DFT results

We ran r2SCAN on CuRhS4Sn (space group #74) (at 600 kelvin) and found that its phonon thermal conductivity along the a axis is 3.6 W m-1 K-1, its κph ∥ b is 3.3 W m-1 K-1 and its κL along c is 3.4 W m-1 K-1.
We ran r2SCAN+rVV10 on amorphous La66Si25Sr9 oxynitride with 21% N (remark: a learned potential made the glass) and found that its ρ is 5.432 g cm⁻³, its tensile modulus is 78.390 GPa, its average cation coordination is 5.820, its bond length averaged over all bonds is 2.362 Å and its formation energy per atom is -3.067 eV/atom.
When C4H6CuO6 (space group #14) is calculated with HSE06, the size of the largest magnetic moment inside any copper atomic sphere is 0.78 μ_B.
When Ag2Cu3Ni (space group #164) (uniaxial strain ε = +1% along [0001]) is calculated with optB88-vdW, the calculated energy gap is 0.00 eV.
When CSiSn (space group #44) (lattice fixed to that of GeSiC) is calculated with HSE06 (remark: without LO-TO splitting), the highest Γ-point phonon frequency is 776 cm⁻¹.
We ran r2SCAN on Au2Cu3Ga2 (space group #12) and found that its CIELAB lightness L* is 86, its CIELAB a* is 1, its CIELAB b* is 6 and its CIE 1976 a,b chroma is 6.
We ran r2SCAN on AcAg2BSe2S2 (space group C2) and found that its mass density is 6.490 g cm⁻³, its average nearest-neighbor distance is 2.271 Å, its a is 9.409 Å, its lattice parameter b is 7.569 Å, its lattice constant c is 6.736 Å and its lattice parameter β (conventional cell) is 133.9 °.
When Ag2CdSe4Sn (space group #121) ((110) plane strained biaxially by +4.5%) is calculated with optB88-vdW, the lowest ω_opt(Γ) (< 0 if imaginary) is 28.88 cm⁻¹.
When C18H18CuN8O16 (space group #2) is calculated with r2SCAN+rVV10, the E_hull is 515 meV atom⁻¹, the cohesive energy of the solid is 4.65 eV/atom and the mass density is 1.89 g cm⁻³.
When Al3Cu3Ti2 (space group #47) is calculated with r2SCAN, the reflectance at a wavelength of 450 nm is 43 %, the reflectance at a wavelength of 550 nm is 44 %, the reflectance at a wavelength of 633 nm is 47 % and the reflectance at a wavelength of 650 nm is 48 %.
When Sr2CrNbO6 (space group C2/m) is calculated with r2SCAN+U, the mass density is 5.63 g cm⁻³.
We ran r2SCAN on Cs2IrTe3O12 (space group C2/m) (at 300 K) and found that its phonon frequency below which 50% of the heat is carried is 46 cm⁻¹ and its phonon frequency below which 90% of the heat is carried is 176 cm⁻¹.
When AlGaSe2 (space group #140) (ε_biax = +1.5% in the (001) plane, all other strains zero) is calculated with SCAN+rVV10, the calculated smallest direct gap is 0.394 eV.
We ran r2SCAN+SOC on TlSn2(PO4)3 (space group R-3c) and found that its magnitude of the valence-band spin splitting is 0.00 meV, its spin-splitting parameter α of the valence band is 0.00 eV Å, its conduction band spin-splitting energy is 0.00 meV and its spin-splitting parameter α of the conduction band is 0.00 eV Å.
We ran r2SCAN+rVV10 on ZnTe (space group F-43m) and found that its mass density is 5.70 g cm⁻³ and its cohesive energy of the solid is 2.63 eV/atom. Experimentally, it has a density of 5.7 g/cm³ (zincblende) and a cohesive energy of 107 kcal/mol.
We ran r2SCAN on Nb2Ni9Sc (space group #123) (remark: metallic, and in good metals electrons carry most of the heat) and found that its ratio of bulk to shear moduli (K/G) is 3.19, its longitudinal wave speed cL is 5.75 km/s, its transverse elastic wave velocity vt is 2.71 km/s, its average sound velocity is 3.04 km/s, its Debye temperature θD is 394 K and its theoretical minimum κL is 1.2 W m-1 K-1.